{"compound": "cubic HfZnCuAl", "space_group": "F-43m", "method": "MS0", "unit cell volume (Z = 4) [Å³]": 241.0, "volume per atom [Å³]": 15.06}
{"compound": "beta-gallium selenide", "method": "rev-vdW-DF2", "unit cell volume [Å³]": 200.2, "number of formula units Z": 4}
{"compound": "hexagonal La3RhIn3Sn2", "space_group": "P-62m", "method": "PET-OMat-S (machine-learned potential)", "unit cell volume (Z = 1) [Å³]": 245.0, "volume per atom [Å³]": 27.22}
{"compound": "trigonal Cd3H4O5", "space_group": "P-3m1", "method": "rev-vdW-DF2", "unit cell volume [Å³]": 129.7, "number of atoms in the cell": 12}
{"compound": "HZO", "space_group": "Pmma", "method": "r²SCAN", "unit cell volume [Å³]": 170.2, "number of atoms in the cell": 12}
{"compound": "orthorhombic GaAlS3", "space_group": "Cmc2_1", "method": "MACE-MPA-0+D3(BJ) (machine-learned potential)", "unit cell volume (Z = 4) [Å³]": 388.9}
{"compound": "monoclinic Cd2Zn6S7Se", "space_group": "Cm", "method": "GGA-PBEsol", "unit cell volume (32 atoms) [Å³]": 670.3}
{"compound": "cubic LiTl", "space_group": "Fd-3m", "method": "PET-MAD-S 1.6 (machine-learned potential)", "unit cell volume [Å³]": 350.9, "number of atoms in the cell": 16}
{"compound": "Ru6In5Sn", "space_group": "Cmmm", "method": "PET-OMat-S (machine-learned potential)", "unit cell volume (Z = 2) [Å³]": 405.3}
{"compound": "cubic Ca12Sn3SiO4", "space_group": "Im-3m", "method": "GGA-PBEsol", "unit cell volume [Å³]": 857.5, "number of formula units Z": 2, "volume per atom [Å³]": 21.44}
{"compound": "KAg3ZrSe4", "space_group": "P-43m", "method": "GGA-PBEsol", "unit cell volume (9 atoms) [Å³]": 260.9, "volume per atom [Å³]": 28.99}
{"compound": "monoclinic Ta3NbN4", "space_group": "Cm", "method": "GGA-PBEsol", "unit cell volume [Å³]": 167.3, "number of atoms in the cell": 16}
{"compound": "hexagonal V4ZnSnC2", "space_group": "P-6m2", "method": "r²SCAN", "unit cell volume [Å³]": 101.4, "number of formula units Z": 1}
{"compound": "tetragonal MgCuAgSiSe4", "space_group": "I-4", "method": "PBEsol+D3(BJ)-ATM", "unit cell volume [Å³]": 357.3, "number of atoms in the cell": 16}
{"compound": "C15 HfV2", "space_group": "Fd-3m", "method": "r²SCAN", "unit cell volume (Z = 8) [Å³]": 401.8}
{"compound": "cubic TlAgTe", "space_group": "P2_13", "method": "r²SCAN+rVV10", "unit cell volume (Z = 4) [Å³]": 363.5}
{"compound": "LaY2C3O9F3", "space_group": "Amm2", "method": "r²SCAN", "unit cell volume (Z = 2) [Å³]": 409.4}
{"compound": "In2BiAs", "space_group": "I-42d", "method": "r²SCAN+rVV10", "unit cell volume [Å³]": 521.4, "number of atoms in the cell": 16}
{"compound": "Pb4SSe2Te", "space_group": "P-4m2", "method": "GAM", "unit cell volume [Å³]": 349.1, "number of formula units Z": 1}
{"compound": "rhombohedral Zn7S2Se3Te2", "space_group": "R3m", "method": "r²SCAN+rVV10", "unit cell volume (hexagonal axes, Z = 3) [Å³]": 969.7}
{"compound": "orthorhombic Mg3LuTe4", "space_group": "Cmmm", "method": "r²SCAN", "unit cell volume (16 atoms) [Å³]": 435.9, "volume per atom [Å³]": 27.24}
{"compound": "rhombohedral In4AlPSb4", "space_group": "R3m", "method": "HSEsol", "unit cell volume (hexagonal axes) [Å³]": 930.4, "number of atoms in the cell": 30, "volume per atom [Å³]": 31.01}
{"compound": "monoclinic TiTaSi4", "space_group": "P2_1/m", "method": "PET-OMAD-S (machine-learned potential)", "unit cell volume [Å³]": 170.9, "number of formula units Z": 2}
{"compound": "cubic NiIr", "space_group": "Fd-3m", "method": "GGA-PBE", "unit cell volume (Z = 16) [Å³]": 417.3, "volume per atom [Å³]": 13.04}